According to r²SCAN, Pt3GaSi5 in #44 has a modulus of rigidity (G) of 37 GPa and a Young's modulus of 103 GPa.

At the r²SCAN level, BaSr2MoSe6 in P1 shows a magnetic moment per atom of 0.00 μB/atom.

At the r2SCAN with HSE06 band edges level, V_Sr in Ba6SrZr(BO3)6 in #148 (at the allowed chemical potentials that minimize its formation energy) (remark: further charges may be stable) shows a formation energy (charge 0, Fermi level at VBM) of 4.84 eV, a formation energy (charge -1, Fermi level at VBM) of 5.27 eV and a formation energy (charge -2, Fermi level at VBM) of 7.03 eV.

According to r²SCAN, Sr2CuAu3Ge4 in #115 has a ρ_calc of 8.93 g/cm3.

At the r2SCAN+rVV10 level, La3TiO in Pm-3m shows a modulus of rigidity (G) of 33 GPa and a Young's modulus of 84 GPa.

According to r²SCAN, Sc3Ni2Al in #123 has a minimum scandium–nickel bond distance d_min of 2.70 angstrom and a minimum scandium–aluminum bond distance d_min of 2.96 angstrom.

According to r²SCAN, CaMg5Pd6 in #10 has a n(Pd 4d) per atom summed over filled states of 9.7 and an occupied Pd 4d band center relative to the Fermi level of -3.18 eV.

At the r²SCAN level, Ca2Ru2Ga in #71 shows a modulus of rigidity (G) of 39.7 GPa, a Young's modulus of 104 GPa, a ν of 0.30, a ρ_calc of 5.64 g/cm3, a hydrostatic bulk modulus of 81.4 GPa and a universal elastic anisotropy index of 0.60.

At the r²SCAN level, TaCr2B6 in #191 shows a Vzz(Ta) of 9.09 ×10²¹ V/m², a ηQ(Ta) of 0.00, an abs(CQ) for Ta of 697 MHz, a highest ν_NQR(Ta) of 149 MHz, a Vzz(Cr) of 1.58 ×10²¹ V/m² and a ηQ(Cr) of 0.00.

According to GGA-PBEsol, In2Al2NAs3 in #115 has a lowest Γ-point phonon frequency excluding acoustic modes (imaginary reported as negative) of 55.97 cm^-1.

According to PBE+D3, Ca2Fe2O5 in #62 has a B0 of 125 GPa.

According to a photodiode's simulation (drift-diffusion, with HSE06's gap and AMSET on r2SCAN's bands), chalcopyrite MgSiP2 has a photodiode cut-off frequency of 20.92 GHz, a bandwidth-efficiency product of 20.92 GHz, a saturation photocurrent density of 1702.7 A/cm² and a QE (λ = 213 nm) of 100 %.

At the r²SCAN level, Zn2SnSiN4 in #82 (under biaxial strain of +2% in the (001) plane, other dimensions fixed) shows a calculated bandgap of 1.63 eV.

According to r2SCAN+rVV10, Fr5HI4 in #79 has a V/N of 54.7 Å³/atom.

At the HSE level, VPtGe in #11 shows a B0 of 209 GPa.

At the r²SCAN level, Ag2ZrAl in #225 shows an abs. cross section per particle volume (small sphere in water, 400–700 nm) of 15 μm²/μm³ and an abs. cross section per particle volume (small sphere in water, 700–1350 nm) of 7.0 μm²/μm³.